Simulation summary

ZnK2Cs2P2 (R-3m) was studied in DFT-LDA, where its unit cell volume (hexagonal axes) equals 735.4 Å³, its number of formula units Z equals 3 and its volume per atom equals 35.02 Å³.